Computed values

crystal, symmetry, method, energy separation to the next valence band of the same spin [eV], depth of the opposite-spin valence-band top below the VBM [eV]
KCoScF6, P312, r2SCAN+U, 0.00, 0.92